Calculated properties

We ran r2SCAN meta-GGA on erbium trialuminide (ErAl3) in Pm-3m (remark: 4f moments left out) and found that its net magnetic moment is 0.00 μB/formula unit.

We ran r2SCAN meta-GGA on NaPbVO4 in P-1 and found that its net magnetic moment is 0.00 μB/formula unit.

We ran r2SCAN meta-GGA on TaVC in P2/m and found that its net magnetic moment is 0.00 μB/formula unit.

We ran DFT (PBE) on VNiAs in Pnma and found that its net magnetic moment is 0.00 μB/formula unit.

We ran HSE06 hybrid DFT on ZnMoO2 in R-3m and found that its net magnetic moment is 0.00 μB/formula unit.

We ran r2SCAN meta-GGA on CaTlPb2 in P4_2/mmc and found that its net magnetic moment is 0.00 μB/formula unit.

When Sc2Ru in I4/mmm is calculated with r2SCAN meta-GGA, the net magnetic moment is 0.00 μB/formula unit.

We ran DFT (PBE) on BiAsCr2O6 in R3 (remark: other calculations of this phase find no net moment) and found that its net magnetic moment is 6.0 μB/formula unit.

We ran LAK on CrPb4 in Im-3m (remark: not the ground state) and found that its net magnetic moment is 3.41 μB/formula unit.

When CsVS2 in C2/c is calculated with r2SCAN meta-GGA (remark: other calculations of this phase find no net moment), the net magnetic moment is 2.0 μB/formula unit.

We ran DFT (PBEsol) on NbNi2Ir in Pmmn and found that its net magnetic moment is 0.00 μB/formula unit.

We ran r2SCAN meta-GGA on Cr2UO6 in P-31m and found that its net magnetic moment is 0.00 μB/formula unit.